Calculated properties

amorphous TiO2, Bi replacing Ti | HSE (remark: this method failed its lab check; a learned potential made the glass) | σ[ε(+1/0)] over sites, level referenced to the VBM 0.26 eV | σ[ε(0/-1)] over sites, level referenced to the VBM 0.16 eV | σ[ε(+1/-1)] over sites, level referenced to the VBM 0.20 eV